{"compound": "LiSrP", "space_group": "P63/mmc", "method": "r²SCAN", "unit cell volume [Å³]": 133.1, "number of formula units Z": 2, "volume per atom [Å³]": 22.18}
{"compound": "Tl3Ge", "space_group": "P63/mmc", "method": "GGA-PBEsol", "unit-cell volume [Å³]": 207.1, "number of atoms in the cell": 8, "volume per atom [Å³]": 25.89}
{"compound": "CoCaNaF6", "space_group": "C2", "method": "r²SCAN+U", "unit cell volume [Å³]": 732.2, "number of atoms in the cell": 54, "volume per atom [Å³]": 13.56}
{"compound": "gamma-Mg2SiO4", "method": "rigid-ion Morse (force field)", "cell volume V [Å³]": 542.0, "number of formula units Z": 8}
{"compound": "Hg2CdSe3", "space_group": "Cmc21", "method": "r²SCAN+D4", "unit-cell volume (24 atoms) [Å³]": 696.1}
{"compound": "Cu3NbMg2", "space_group": "P4/mmm", "method": "MACE-MPA-0 (machine-learned potential)", "cell volume V (Z = 1) [Å³]": 91.73}
{"compound": "Sn6S5Se", "space_group": "Amm2", "method": "GGA-PBEsol", "cell volume (Z = 2) [Å³]": 563.7}
{"compound": "Hf2CaP3", "space_group": "P-3m1", "method": "r²SCAN", "unit-cell volume (6 atoms) [Å³]": 118.6}
{"compound": "CaP", "space_group": "Fm-3m", "method": "r²SCAN", "unit cell volume (Z = 4) [Å³]": 200.8}
{"compound": "Heusler Cu2ZrAl", "space_group": "Fm-3m", "method": "r²SCAN", "unit cell volume [Å³]": 238.7, "number of formula units Z": 4}
{"compound": "Cs2KLaI6", "space_group": "Fm-3m", "method": "HSE", "unit cell volume (Z = 4) [Å³]": 2213}
{"compound": "BiNaRb2F6", "space_group": "Fm-3m", "method": "r²SCAN", "cell volume V (40 atoms) [Å³]": 724.8}
{"compound": "Sn4WC5", "space_group": "P3m1", "method": "GGA-PBEsol", "volume of the conventional unit cell (Z = 1) [Å³]": 152.5}
{"compound": "Pb4Sn3SeTe6", "space_group": "C2/m", "method": "PET-OMat-S (machine-learned potential)", "unit cell volume (Z = 2) [Å³]": 943.2, "volume per atom [Å³]": 33.69}
{"compound": "HfV3O8", "space_group": "Cm", "method": "PET-OMat-S (machine-learned potential)", "unit cell volume [Å³]": 306.5, "number of formula units Z": 2, "volume per atom [Å³]": 12.77}
{"compound": "NiLi2OF2", "space_group": "P4/nmm", "method": "PBE+U", "conventional cell volume (12 atoms) [Å³]": 105.8, "volume per atom [Å³]": 8.820}
{"compound": "BiNaS2", "space_group": "Pm", "method": "WC", "volume of the conventional unit cell (Z = 1) [Å³]": 94.30}
{"compound": "HgCdSeTe", "space_group": "I212121", "method": "r²SCAN", "cell volume V [Å³]": 515.2, "number of formula units Z": 4}
{"compound": "Rb2ZnNp3O12", "space_group": "C2/m", "method": "r²SCAN", "cell volume (36 atoms) [Å³]": 623.9, "volume per atom [Å³]": 17.33}
{"compound": "SnCaNa2Cl6", "space_group": "R3", "method": "DFT-LDA", "volume of the conventional unit cell (hexagonal axes) [Å³]": 753.5, "number of atoms in the cell": 30, "volume per atom [Å³]": 25.12}
{"compound": "Co5Cu", "space_group": "Cmmm", "method": "GGA-PBEsol", "unit cell volume (12 atoms) [Å³]": 126.6}
{"compound": "Ti3Ru", "space_group": "Immm", "method": "DFT-LDA", "unit-cell volume (8 atoms) [Å³]": 117.8}
{"compound": "ZrHgSe2", "space_group": "R3m", "method": "PET-MAD-S 1.6 (machine-learned potential)", "unit-cell volume (hexagonal axes) [Å³]": 349.3, "number of atoms in the cell": 12}
{"compound": "Zn2Rh2LaB", "space_group": "P4/mmm", "method": "mBEEF", "unit cell volume (Z = 1) [Å³]": 97.52, "volume per atom [Å³]": 16.25}
{"compound": "Ga2BaS2Te2", "space_group": "Cccm", "method": "r²SCAN", "cell volume [Å³]": 887.7, "number of atoms in the cell": 28, "volume per atom [Å³]": 31.70}
{"compound": "Ag3CsS2", "space_group": "C2/m", "method": "r²SCAN+rVV10", "unit cell volume (Z = 4) [Å³]": 568.6}
{"compound": "Nb10Pb7", "space_group": "P-31m", "method": "GGA-PBEsol", "conventional cell volume [Å³]": 350.5, "number of formula units Z": 1, "volume per atom [Å³]": 20.62}
{"compound": "Ga5Al2P3Sb4", "space_group": "R3m", "method": "PET-OMat-S (machine-learned potential)", "cell volume V (hexagonal axes, 42 atoms) [Å³]": 1090}
{"compound": "ZrCu4Ag", "space_group": "F-43m", "method": "r²SCAN", "conventional cell volume (24 atoms) [Å³]": 333.6}
{"compound": "Co4Hf3Ge2Si2", "space_group": "Immm", "method": "r²SCAN", "unit cell volume (Z = 2) [Å³]": 310.2}
{"compound": "Sn4ScSr23O32", "space_group": "Cmmm", "method": "r²SCANh", "unit-cell volume [Å³]": 2046, "number of atoms in the cell": 120}
{"compound": "MnKF5", "space_group": "Cmce", "method": "PBE+U", "cell volume V (Z = 8) [Å³]": 943.0}